Computed values

r²SCAN predicts that Pt₂HfSi (No. 63) has a volume per atom of 15.9 Å^3/atom.
r2SCAN+rVV10 predicts that C₂₂H₂₆O₄ (No. 2) has a shortest C–H distance of 1.08 Å, a shortest C–O distance of 1.21 Å and a closest C–C contact distance of 1.35 Å.
r2SCAN+U predicts that ZnCo₃F₈ (No. 21) has a me* of 7.40 m_e.
r²SCAN gives a magnesium–nitrogen defect pair (Mg_B–N_B) in h-boron nitride (No. 194) an E(2+/1+) - E_VBM of -0.06 eV, an E(1+/0) - E_VBM of 1.45 eV and an E(0/1-) - E_VBM of 2.91 eV.
r2SCAN+rVV10 predicts that MgGa₂Te₄ (No. 166) has a √⟨u_c²⟩ of Mg at 298 K of 0.167 Å, a square root of the mean-square displacement (MSD) of Mg along an axis normal to c at 298 K of 0.160 Å, a √⟨u_c²⟩ of Ga at 298 K of 0.135 Å, a square root of the mean-square displacement (MSD) of Ga along an axis normal to c at 298 K of 0.123 Å, a √⟨u_c²⟩ of Te at 298 K of 0.129 Å and a square root of the mean-square displacement (MSD) of Te along an axis normal to c at 298 K of 0.132 Å.
r²SCAN gives HoSeF (No. 62) an elastic stiffness constant C11 of 116 GPa, an elastic stiffness constant C12 of 47.3 GPa, an elastic stiffness constant C13 of 79.6 GPa, an elastic stiffness constant C22 of 159 GPa, an elastic stiffness constant C23 of 51.3 GPa and an elastic stiffness constant C33 of 115 GPa.
HSE06+D3(BJ) gives Sn3Zr2SSe9 (P3m1) a calculated energy band gap of 0.93 eV.
r2SCAN+U predicts that double perovskite Ca₂MnReO₆ (No. 14) has a DOS at the Fermi level of 0.065 per eV per atom.
r²SCAN gives Ni₃RhGa₄ (No. 139) a formation enthalpy of -0.42 eV/atom.
r2SCAN+rVV10 gives AlSb (100) on a BaHCl (001) substrate an interface separation energy of 0.51 J m⁻², a d_min (film–substrate) of 2.41 Å and a dipole-induced potential shift at the interface of 1.24 eV.
r²SCAN gives SiGe (R3) a lattice parameter a of 9.604 Å, a unit-cell edge length c of 5.879 Å, a ρ_calc of 4.273 g/cm3, a nearest-neighbor distance averaged over all atoms of 2.368 Å, a shortest Ge–X distance (X in the first shell) of 2.366 Å and a longest Ge–neighbour distance in the first coordination sphere of 2.486 Å.
r2SCAN+U predicts that Ni₃VO₅ (No. 166) has a highest magnetic moment on any atom of 1.68 Bohr magnetons and an energy gain of the FM state over the most stable alternative spin configuration of -66 meV per magnetic atom.
r2SCAN+DMFT at 600 K with J = 1.15 eV predicts that cubic perovskite SrCoO3 (Pm-3m) (j: 1.15, double counting: following, bands: r2scan, kelvin: 600) has a relative DMFT spectral weight of the magnetic ions at the poorer gap edge (taken as 0 for no gap or a gap set by a wide band) of 0.00 %.
r2SCAN with HSE06's shift predicts that tin-tellurium-sulfur glass (8 at.% Sn, 85 at.% Te and 7 at.% S) (remark: a learned potential made the glass) has an index of refraction (n) for 1550 nm light of 5.283.
HSE06 gives KMgFe(PO₄)₂ (No. 14) a calculated energy band gap of 4.04 eV.
HSE06 predicts that C₁₄H₂₄Cu₂O₁₈ (No. 2) has a largest unsigned sphere-projected magnetic moment among copper sites of 0.78 Bohr magnetons.
HSE06 predicts that Zr₃SnO₈ (No. 7) has a volume per atom of 11.7 Å^3/atom.
r2SCAN+rVV10 predicts that KPuSe2 (R-3m) has a magnetization M of 1.25 μ_B/atom.
r2SCAN+rVV10 gives HgBeSe₂ (No. 115) a modulus of rigidity of 25 GPa and a Young modulus of 67 GPa.
r2SCAN shifted to the HSE06 gap gives Ho2S3 (P21/m) (remark: 4f levels left out) a calculated onset–gap separation (E_onset − E_gap) of 0.76 eV, an energy at which direct absorption first reaches 10 per micrometre of 3.62 eV, an optical absorption coefficient for vertical transitions at a wavelength of 589 nm of 0.00 per μm and a photovoltaic efficiency limit of a 0.5 μm film from direct optical transitions of 4.4 %.
r²SCAN gives CuGaSnSe4 (I-4) (-1% biaxial strain in the (001) plane) a strain energy Es of 0.979 meV atom⁻¹ and an average of the two in-plane principal stresses (tension taken as positive) of -0.587 GPa.
r²SCAN predicts that Zn2PN3 (Cmc21) (at 600 K) has a κ_lat of 13 W/(m·K), a lattice contribution to thermal conductivity in the isotopically pure limit of 13 W/(m·K), a lattice thermal conductivity including grain-boundary scattering (100 nm grains) of 6.2 W/(m·K), a lattice component of thermal diffusivity of 3.7 mm²/s, an isochoric heat capacity Cv of 3.49 MJ/(m³ K) and a Cv-weighted anharmonic phonon linewidth as % of frequency of 2.4.
r2SCAN+U predicts that K2FeF6 (C2/m) has a net magnetization of 0.37 T.
r²SCAN gives Li₃Ca₂USe₆ (No. 12) a magnetization M of 0.00 μ_B/atom.
r²SCAN predicts that TiSb (titanium monoantimonide) (No. 194) has a worst-axis ρ0λ of 90.4 ×10⁻¹⁶ Ω m².
r2SCAN+rVV10 gives Y6Sn2TeSe3 (C2/m) a DOS at the Fermi level (SOC included) of 0.30 per eV per atom.
LDA predicts that Mo4ReS9Te (Cm) has a density of states within about 0.4 eV of the Fermi energy of 0.447 states/eV per atom and a largest on-site spin moment of 0.000 Bohr magnetons.
HSE06 gives an iron atom occupying a zinc lattice site (Fe_Zn) in anti-bixbyite trizinc dinitride (site fraction 1/24) a calculated largest spacing between adjacent energy levels near the Fermi level of 0.871 eV, a calculated energy of the lowest unoccupied state relative to the highest occupied state of 0.871 eV, a cell spin magnetic moment of 4 Bohr magnetons and a largest on-site spin moment of 3.314 Bohr magnetons. In the lab, Zn3N2 (anti-bixbyite, Ia-3) shows an optical gap of 1.49 eV (direct; sputtered polycrystalline film with about 5 at.% oxygen, Tauc plot).
HSE06 gives Ag8Hg3Sn4TaSe16 (P1) a calculated energy band gap of 0.39 eV.
GGA-PBEsol gives a neutral vacant phosphorus site (Vac_P) in HfNi₄P₂ (No. 136) (relative to the pure elements, supercell of 28 atoms) a ΔEf of 3.53 eV.
r²SCAN predicts that MnGe₁₃Si₁₇P (No. 6) has an E_above_hull of 53 meV atom⁻¹, a cohesion energy of 4.24 eV/atom and a ρ_calc of 3.70 g/cm3.
GGA-PBEsol predicts that Hf₃B₄ (No. 71) has a modulus of rigidity of 197 GPa and a Young modulus of 456 GPa.